DFT results

crystal; space group; method; S_vib at 50 K [J/(mol K)]; S_vib at 100 K [J/(mol K)]; S_vib at 200 K [J/(mol K)]; S_vib at 298 K [J/(mol K)]; S_vib at 600 K [J/(mol K)]; S_vib at 1000 K [J/(mol K)]
SnCsSe2S; P-1; r2SCAN+rVV10; 43.5; 95.5; 166.5; 213.0; 298.0; 361.0